Calculated properties

tetragonal CuGeMg (space group P4/nmm)
functional: r2SCAN+rVV10
total magnetic moment: 0.00 μB per formula unit

KLaMn2O6 (space group Fm-3m)
functional: r2SCAN+U
total magnetic moment: 0.00 μB per formula unit

trigonal Ca2Ni3 (space group P-3m1)
functional: r²SCAN
total magnetic moment: 0.00 μB per formula unit

rhombohedral lead chloride iodide (PbICl) (space group R-3m)
functional: r2SCAN+rVV10
total magnetic moment: 0.00 μB per formula unit

rhombohedral SSb4Te2 (space group R-3m)
functional: r2SCAN+rVV10
total magnetic moment: 0.00 μB per formula unit

rhombohedral F3H6NiO3 (space group R3m)
functional: AM05
remark: another spin order may be lower
total magnetic moment: 1.00 μB per formula unit

trigonal Ge2S3 (space group P-31m)
functional: r2SCAN+rVV10
total magnetic moment: 0.00 μB per formula unit

Au4CoIn2Sn (space group Pmm2)
functional: DFT-LDA
remark: another spin order may be lower
total magnetic moment: 1.74 μB per formula unit

cubic Co4Ge5V4 (space group P-43m)
functional: r²SCAN
total magnetic moment: 2.00 μB per formula unit

monoclinic Ba2F6OV (space group Cc)
functional: r²SCAN
total magnetic moment: 1.0 μB per formula unit

tetragonal FeMn2Zn (space group P4/mmm)
functional: DFT-LDA
total magnetic moment: 6.31 μB per formula unit

tetragonal BaBi2Li2 (space group P4/nmm)
functional: r²SCAN
total magnetic moment: 0.00 μB per formula unit

V6Mo5Co (space group Immm)
functional: r²SCAN
total magnetic moment: 0.45 μB per formula unit

tetragonal AuCs2H2 (space group I4/mmm)
functional: r2SCAN+rVV10
remark: the magnetic order is undecided
total magnetic moment: 0.42 μB per formula unit

monoclinic GeO3Ti2 (space group C2/m)
functional: r2SCAN+U
total magnetic moment: 0.00 μB per formula unit

trigonal Bi2HfSc (space group P-3m1)
functional: r2SCAN+rVV10
total magnetic moment: 0.00 μB per formula unit

trigonal In2MgSe3 (space group P3m1)
functional: r²SCAN
total magnetic moment: 0.00 μB per formula unit

BeSiAsP (space group Cc)
functional: HSE
total magnetic moment: 0.00 μB per formula unit

scheelite-type strontium molybdate
functional: HSE
total magnetic moment: 0.00 μB per formula unit

CsIrTaO6 (space group Imma)
functional: r²SCAN
total magnetic moment: 0.00 μB per formula unit

tetragonal GePd5Rh4 (space group P4/m)
functional: r²SCAN
total magnetic moment: 0.00 μB per formula unit

CrFe2Rh (space group Pmm2)
functional: r²SCAN
total magnetic moment: 3.07 μB per formula unit

IrRhCo2 (space group R-3m)
functional: revTPSS
remark: another spin order may be lower
total magnetic moment: 4.01 μB per formula unit

monoclinic NbO6Sr2Yb (space group P21/c)
functional: GGA-PBEsol
total magnetic moment: 1.0 μB per formula unit

hexagonal AlBe4Ge3Hf4 (space group P-6m2)
functional: GGA-PBEsol
total magnetic moment: 0.00 μB per formula unit

orthorhombic B3Ca3LaO9 (space group Ama2)
functional: GGA-PBEsol
total magnetic moment: 0.00 μB per formula unit

monoclinic CuMnS2Tl (space group Cc)
functional: r²SCAN
total magnetic moment: 0.00 μB per formula unit

tetragonal Co3Ga4Mn (space group P4/mmm)
functional: r²SCAN
total magnetic moment: 2.17 μB per formula unit

LiBaAs (space group P-6m2)
functional: r²SCAN
total magnetic moment: 0.00 μB per formula unit

orthorhombic LaN5Sr3W (space group Pna21)
functional: r²SCAN
total magnetic moment: 0.00 μB per formula unit

IrPd2Al2Pb (space group I4/mmm)
functional: r²SCAN
total magnetic moment: 0.00 μB per formula unit

Gd15YCu16O48 (space group R3)
functional: HSE
remark: the magnetic order is undecided
total magnetic moment: 7.00 μB per formula unit